First-principles data

## Sc2RuTe2 (space group No. 122)
r2SCAN meta-GGA results
volume of the unit cell: 467.2 Å³
number of formula units Z: 4
volume per atom: 23.36 Å³

## TiCr2Pt9 (space group No. 123)
DFT (PBEsol) results
unit cell volume (Z = 1): 174.8 Å³

## LiCuHgSiS4 (space group No. 82)
HISS results
cell volume V (Z = 2): 315.9 Å³

## La6Sb2AsBr6 (space group No. 162)
rev-vdW-DF2 results
unit cell volume: 507.2 Å³
number of formula units Z: 1

## Bi11Sb (space group No. 6)
r2SCAN+D4 results
conventional cell volume: 427.0 Å³
number of formula units Z: 1

## Mn3Ga4Si3N10 (space group No. 1)
r2SCAN meta-GGA results
cell volume V: 220.0 Å³
number of atoms in the cell: 20

## K2Cu2TiS4 (space group No. 134)
DFT (PBE) results
cell volume: 405.5 Å³
number of atoms in the cell: 18
volume per atom: 22.53 Å³

## Li2GaSb (space group No. 225)
PET-OMat-S (machine-learned potential) results
unit-cell volume (16 atoms): 308.6 Å³

## Al2PSb (space group No. 160)
DFT-LDA results
unit cell volume (hexagonal axes, 12 atoms): 291.1 Å³

## AlBN2 (space group No. 160)
r2SCAN+SOC results
unit-cell volume (hexagonal axes): 98.38 Å³
number of atoms in the cell: 12

## Y4InS3 (space group No. 139)
HSE06 hybrid DFT results
cell volume V (16 atoms): 373.0 Å³
volume per atom: 23.31 Å³

## Ni4Pt5 (space group No. 12)
r2SCAN meta-GGA results
unit-cell volume: 241.9 Å³
number of formula units Z: 2

## Tl3CrSb2Se6 (space group No. 12)
r2SCAN+rVV10 results
unit cell volume: 635.0 Å³
number of atoms in the cell: 24
volume per atom: 26.46 Å³

## CdPbSeTe (space group Pmm2)
r2SCAN meta-GGA results
unit cell volume: 149.7 Å³
number of atoms in the cell: 4

## Sr2SnTiO6 (space group No. 99)
SevenNet-l3i5 (machine-learned potential) results
unit cell volume (10 atoms): 132.1 Å³

## CuCd (space group No. 123)
r2SCAN meta-GGA results
unit cell volume: 31.60 Å³
number of formula units Z: 1

## AgCuAl6 (space group No. 225)
TM results
volume of the unit cell: 492.6 Å³
number of atoms in the cell: 32

## Ni3ZnAl2 (space group No. 123)
HSE06 hybrid DFT results
volume of the conventional unit cell: 70.71 Å³
number of formula units Z: 1

## La2OIBr (space group No. 12)
rev-vdW-DF2 results
volume of the unit cell (Z = 4): 638.1 Å³

## Ti3Os2Cu2 (space group No. 139)
DFT (PBE) results
conventional cell volume: 198.9 Å³
number of atoms in the cell: 14
volume per atom: 14.21 Å³

## Cs2ZrWCl6 (space group No. 164)
DFT (PBE) results
cell volume V (10 atoms): 293.5 Å³

## Cu2Ir (space group No. 63)
MACE-MPA-0 (machine-learned potential) results
cell volume V: 154.9 Å³
number of atoms in the cell: 12

## In4Te2SeS (space group No. 156)
PBE+D3(BJ) results
cell volume: 249.9 Å³
number of formula units Z: 1

## TaMoSi2C4 (space group No. 156)
r2SCAN meta-GGA results
unit cell volume: 94.61 Å³
number of formula units Z: 1
volume per atom: 11.83 Å³